DFT results

With HSE, we obtain for Sr3Tl (P4/mmm) an E_f of -0.2 eV/atom. Calculations on Zr2TiTe6 (C2/m) with r2SCAN+rVV10 yield an E_f of -1.0 eV/atom. Calculations on ordered Cd0.5Mg0.5S0.25Se0.75 (P3m1) with GGA-PBEsol yield a hole conductivity effective mass (directional harmonic mean) of 0.385 m_0, a G_VRH of 15.27 GPa, an E_VRH of 41.74 GPa, a c11 of 74.12 GPa and a c12 of 44.87 GPa. With r²SCAN, we obtain for YTiRh2 (P4/mmm) an E_f of -0.8 eV/atom. Calculations on Hf4CP2N (P-3m1) with r²SCAN yield an imaginary dielectric function ε2 (interband only) at 0.5 eV of 28, an imaginary dielectric function ε2 (interband only) at 0.75 eV of 12, an imaginary dielectric function ε2 (interband only) at 1 eV of 18, an imaginary dielectric function ε2 (interband only) at 1.25 eV of 23, an imaginary dielectric function ε2 (interband only) at 1.5 eV of 23 and an imaginary dielectric function ε2 (interband only) at 2 eV of 18. With r2SCAN+U, we obtain for Cd(VO)2(PO4)2 (Fdd2) a Vzz at the Cd nucleus of 10.8 ×10²¹ V/m², an asymmetry parameter η of the Cd EFG tensor of 0.14, a Vzz at the V nucleus of -2.46 ×10²¹ V/m², an asymmetry parameter η of the V EFG tensor of 0.93, an absolute value of eQV_zz/h at the vanadium nucleus of 3.09 MHz and a frequency of the uppermost V NQR line of 0.600 MHz. Calculations on amorphous Al43Y38Hf19 oxide with r2SCAN+rVV10 (remark: a learned potential made the glass) yield a harmonic specific heat at 100 K of 0.171 J/g·K, a harmonic specific heat at 150 K of 0.267 J/g·K, a harmonic specific heat at 200 K of 0.345 J/g·K, a harmonic specific heat at 250 K of 0.404 J/g·K, a harmonic specific heat at 300 K of 0.449 J/g·K and a harmonic specific heat at 400 K of 0.507 J/g·K. Calculations on BaY2O4 (Pnma) with r2SCAN (on a learned potential's structures, which DFT didn't relax again where its forces were small, with any size correction from that potential's own relaxations) yield a lowest energy barrier for long-range migration of interstitial Cu of 0.944 eV.